Simulation summary

Crystal & Symmetry & Method & Remark & Result \\
\hline
InHf4N3 & P63/mmc & r²SCAN & - & states at the Fermi level 0.22 per eV per atom \\
CuPN2 & I-42d & HSE06+BSE & - & reflectance at 589 nm 17.28 %; refractive index at 589 nm 2.423 \\
Mg$_{2}$Ag$_{2}$Ga$_{3}$ intermetallic & C2/m, No. 12 & r²SCAN & - & bulk modulus 71 GPa \\
CrFeRh6 & P4/mmm & r²SCAN & - & permittivity at 633 nm (ε1) -23; permittivity at 633 nm (ε2) 37 \\
Y(SO4)(OH) & P21/c & r²SCAN & - & energy above hull 0.0 meV/atom; cohesive energy 5.24 eV/atom; density 3.79 g/cm³ \\
amorphous Ti80Nb20 oxide & - & r²SCAN+rVV10 & a learned potential made the glass & harmonic heat capacity (500 K) 0.750 J/(g K); harmonic heat capacity (600 K) 0.778 J/(g K) \\
amorphous SiO$_{2}$/largely crystalline HfO$_{2}$ stack with an In–Na oxide layer, 50% In and 50% Na & - & r²SCAN & a learned potential made the glass & threshold shift -0.918 V; added thickness 1.966 Å; energy per cation from its crystalline oxide -0.521 eV \\
scandium osmium carbide (Sc$_{3}$OsC$_{4}$) & C2/m, No. 12 & HSE06+SOC & - & undoped Seebeck coefficient (best conducting, 300 K) 14 μV/K; undoped Seebeck coefficient (best conducting, 600 K) 28 μV/K; undoped Seebeck coefficient (best conducting, 900 K) 36 μV/K; undoped Seebeck coefficient (second, 300 K) 5 μV/K; undoped Seebeck coefficient (second, 600 K) 10 μV/K; undoped Seebeck coefficient (second, 900 K) 11 μV/K \\
sodium plutonium chloride (NaPuCl$_{6}$) & P$\bar{3}$1m, No. 162 & r²SCAN+rVV10 & - & computed least direct gap 1.08 eV; computed band gap with spin-orbit coupling 1.12 eV \\
Sr$_{3}$AlIn$_{2}$ intermetallic & P4/mmm, No. 123 & PET-OMat-S (machine-learned potential) & - & elastic constant C44 30.46 GPa; Poisson's ratio (Hill average) 0.240; longitudinal speed of sound in a polycrystal 3.530 km/s; transverse speed of sound in a polycrystal 2.065 km/s; elastic Debye temperature 212.9 K \\
Cu$_{4}$BrCl$_{5}$ & Pmmn, No. 59 & r²SCAN+U & - & mean Bader charge (Cu) 0.81 e; mean Bader charge (Br) -0.48 e; mean Bader charge (Cl) -0.56 e \\
Na2CoGeO4 & Pc & r²SCAN+U shifted to the HSE06 gap & - & onset of direct absorption at 1 per μm 4.01 eV; computed onset above band gap 0.80 eV; onset of direct absorption at 10 per μm 4.94 eV; direct absorption at 589 nm 0.00 per μm; efficiency of an ideal solar cell 0.5 μm thick by direct absorption 0.1 % \\